Calculated properties

At the r²SCAN level, TmPd₂Sn in #225 shows an interband ε2 (3 eV) of 5.6 and an interband ε2 (5 eV) of 9.4.
According to r²SCAN+rVV10, VTe₄Br in #15 has a nearest neighbours (V–Te) of 2.75 Å, a nearest neighbours (Te–Te) of 2.76 Å and a nearest neighbours (Te–Br) of 3.03 Å.